formula; space group; system; functional; remark; result
zinc-blende SiGe; F-43m; C on Si's site next to a vacancy of Si, an ordered alloy; HSE06; C_Si–v_Si can rearrange into a lower defect; net spin moment (charge +1) 1 μB
monoclinic HfO2; -; magnesium replacing hafnium complexed with scandium replacing hafnium (MgHf–ScHf); HSE06; -; "net spin moment (charge 0) 1 μB; net spin moment (charge -1) 0 μB; net spin moment (charge -3) 0 μB"
monoclinic ZrO2; P21/c; Cl on O's site next to a vacancy of O; HSE06; Cl_O–v_O(+5) may not be converged; net spin moment (charge +5) 0 μB
4H-SiC; -; oxygen interstitial defect complexed with an oxygen interstitial defect (O_i–O_i); HSE06; O_i–O_i(+2) can rearrange into a lower defect; net spin moment (charge +2) 0 μB